Computed values

## MgZn4S5 in No. 82
DD-RSH-CAM with spin-orbit coupling results
theoretical bandgap energy: 4.38 eV

## Pd5Sn in Cmme
r2SCAN results
interband contribution to ε_2 at 0.5 eV: 120
interband contribution to ε_2 at 0.75 eV: 64
interband contribution to ε_2 at 1 eV: 49
interband contribution to ε_2 at 1.25 eV: 36
interband contribution to ε_2 at 1.5 eV: 27
interband contribution to ε_2 at 2 eV: 18